At the HSE06 level, Rb2RuBrCl5 [I4mm] shows a theoretical minimum direct band gap of 1.74 eV.